{"formula": "PdNiCuGa", "sg": "I-4m2, No. 119", "xc": "HSE06", "calculated energy band gap [eV]": 0.00}
{"formula": "Hf3ZrMn2", "sg": "P4/mmm, No. 123", "xc": "r2SCAN", "N(EF) with SOC [per eV per atom]": 0.88, "cohesive energy per atom with spin-orbit coupling (SOC) [eV atom⁻¹]": 5.01}